Within DFT-PBEsol, rock-salt BaTe [Fm-3m] (+1.5% biaxial strain in the (110) plane) is found to have a lowest optical phonon at the zone centre (negative if imaginary) of 84.66 cm⁻¹, a mean lattice thermal conductivity at 300 K of 6.704 W/(m K) and a mean lattice thermal conductivity at 300 K with a single isotope of each element of 6.872 W/(m K).
ThOHI [R3̄m] was studied in HSE06+D3(BJ), where its lowest optical phonon at the zone centre (negative if imaginary) equals 53.22 cm⁻¹.
Within DFT-r2SCAN, LaNi₂Si₂ [I4/mmm] (remark: doubtful) is found to have a lowest optical phonon at the zone centre (negative if imaginary) of 91.30 cm⁻¹.
Within PET-OMAD-S (machine-learned potential), Mg2CdZnTe4 [Amm2] is found to have a lowest optical phonon at the zone centre (negative if imaginary) of 27.29 cm⁻¹.
Within PET-OMat-S (machine-learned potential), Ni2Al3 [I4/mmm] is found to have a lowest optical phonon at the zone centre (negative if imaginary) of 146.3 cm⁻¹.
Ti₂Ni [I4/mmm] (in the unit cell of Ti₂Pd) was studied in DFT-PBEsol, where its lowest optical phonon at the zone centre (negative if imaginary) equals 142.6 cm⁻¹.
Au₂PdCuIn₂ [P4̄m2] was studied in DFT-PBEsol, where its lowest optical phonon at the zone centre (negative if imaginary) equals 60.02 cm⁻¹.
Mn2N [P63/mmc] (+1.2% biaxial strain in the (0001) plane) was studied in MACE-MPA-0 (machine-learned potential), where its lowest optical phonon at the zone centre (negative if imaginary) equals 103.2 cm⁻¹.
Within DFT-r2SCAN, EuCuCoP₂ [I4̄m2] is found to have a lowest optical phonon at the zone centre (negative if imaginary) of 119.7 cm⁻¹.
Within rVV10, Sn₂BiSbSe₅ [R3m] is found to have a lowest optical phonon at the zone centre (negative if imaginary) of 22.90 cm⁻¹.
Within PET-OMAD-S (machine-learned potential), NbMo5 [P-3m1] is found to have a lowest optical phonon at the zone centre (negative if imaginary) of 179.6 cm⁻¹.
monoclinic nitrogen(IV) oxide was studied in rVV10, where its lowest optical phonon at the zone centre (negative if imaginary) equals 44.69 cm⁻¹.
La₄Pb₃GeO₄ [I4mm] (in the unit cell of La₄SnPb₃O₄) was studied in DFT-PBEsol, where its lowest optical phonon at the zone centre (negative if imaginary) equals 29.22 cm⁻¹.
Within PET-OMat-S (machine-learned potential), In₃GaAs₂Sb₂ [C2/m] is found to have a lowest optical phonon at the zone centre (negative if imaginary) of 43.06 cm⁻¹.
Within Stillinger-Weber (force field), Cd5SeTe4 [I-4m2] is found to have a lowest optical phonon at the zone centre (negative if imaginary) of 41.68 cm⁻¹.
Cu₃TaS₂Te₂ [Cmm2] was studied in DFT-PBEsol, where its lowest optical phonon at the zone centre (negative if imaginary) equals 68.10 cm⁻¹.